CdI2-type nickel dioxide was studied in LDA, where its theoretical band gap equals 0.68 eV.
AlSb3O3F6 (space group R-3) was studied in r2SCAN, where its theoretical band gap equals 3.71 eV.
MgIn2Te4 (space group I-4) was studied in r2SCAN+rVV10, where its theoretical band gap equals 1.70 eV.
GaNi$_2$CaO$_6$ (space group C2, monoclinic) was studied in HSE06, where its theoretical band gap equals 2.19 eV.
In$_3$Cd$_2$Co$_2$Hf$_4$ (space group P2/m, monoclinic) was studied in r2SCAN, where its theoretical band gap equals 0.00 eV.
Within r2SCAN, SnTi$_2$B (space group P6$_3$/mmc, hexagonal) is found to have a theoretical band gap of 0.00 eV.
CaBC$_7$ (space group P$\bar{6}$m2, hexagonal) was studied in PBEsol, where its theoretical band gap equals 0.00 eV.
Within PBEsol+D3(BJ), a sheet of InGaTe2 (two layers, parallel, Te over a hollow) is found to have a theoretical band gap of 0.84 eV.